DFT results

ScBi4Se7 (P-3m1) / HSE06 (remark: doubtful: it includes the strain energy of another functional's geometry) / E_form: -0.60 eV per atom
Cs2Fe4Se3S (Amm2) / r²SCAN / E_form: -0.39 eV per atom
KBe2BO3F2 (R32) / r²SCAN / E_form: -3.07 eV per atom
Fe2Co3Pt4 (C2/m) / SevenNet-0 (machine-learned potential) / E_form: -0.14 eV per atom
K2Zn2O3 (P21/c) / r²SCAN / E_form: -1.55 eV per atom
AgNi2AlO4 (I-42m) / r2SCAN+rVV10 (remark: doubtful: the run may have ended in a false, metastable or unconverged electronic or spin state) / E_form: -1.41 eV per atom
CaCu2Si2 (I4/mmm) / PBEsol / E_form: -0.45 eV per atom
Cu3HfTe4 (P-43m) / r2SCAN+rVV10 / E_form: -0.38 eV per atom
PbBiO2I (I4mm) / r²SCAN / E_form: -1.21 eV per atom
FeSe (P4/nmm) / r²SCAN / E_form: -0.41 eV per atom [expt.: formation enthalpy = -75.3 kJ/mol (298 K)]
Bi23MoAs8Te23Se (P1) / r2SCAN+rVV10 / E_form: -0.12 eV per atom
HfTaMg2 (P4/mmm) / PET-OMat-S (machine-learned potential) / E_form: 0.30 eV per atom
RaAl2O4 (P6322) / r2SCAN+rVV10 / E_form: -3.33 eV per atom
BaYPt4 (F-43m) / r²SCAN / E_form: -0.92 eV per atom
Na9ScMo6O24 (R-3) / r²SCAN / E_form: -2.31 eV per atom
InAlAsP (P-4m2) / PET-MAD-S 1.6 (machine-learned potential) / E_form: -0.50 eV per atom
NbTiMn4 (F-43m) / PET-OMat-S (machine-learned potential) / E_form: -0.24 eV per atom
Cu5Ga2Al (I4/mmm) / r²SCAN / E_form: -0.10 eV per atom
NbVMn (Amm2) / r²SCAN / E_form: -0.07 eV per atom
Ag6Al7O12 (P-31m) / r²SCAN / E_form: -2.29 eV per atom
CuAuTe2 (P3m1) / HSE06 / E_form: 0.02 eV per atom
Sb4O5F2 (P21) / r2SCAN+rVV10 / E_form: -1.68 eV per atom
Ag2CuPdF6 (P21/c) / r2SCAN+U / E_form: -1.46 eV per atom
Ta2V4Au3C3 (C2/c) / r²SCAN / E_form: -0.46 eV per atom